| Compound | Symmetry | Functional | Remark | Total magnetic moment per formula unit [μB] |
|---|---|---|---|---|
| V5O6 | C2/m | r2SCAN+U | - | 0.00 |
| Sc$_{2}$ZrCo$_{3}$ | P4/mmm, No. 123 | HSEsol | another spin order may be lower | 1.32 |